Calculated properties

Compound; Space group; Method; Result
Co4RbO8; #2; DFT (r2SCAN); "calculated density 5.12 g cm⁻³; formation energy with respect to competing phases 14 meV/atom; E_coh 4.58 eV per atom; D(E_F) 0.09 per eV per atom"
Li2Cr3NbO8; P63mc; r2SCAN+U; "calculated density 4.59 g cm⁻³; formation energy with respect to competing phases 4 meV/atom"
ThPbF6; #141; r2SCAN+rVV10; "calculated density 6.84 g cm⁻³; E_coh 5.57 eV per atom"
IrSbP; #7; DFT (r2SCAN); "calculated density 10.24 g cm⁻³; formation energy with respect to competing phases 86 meV/atom; E_coh 4.89 eV per atom"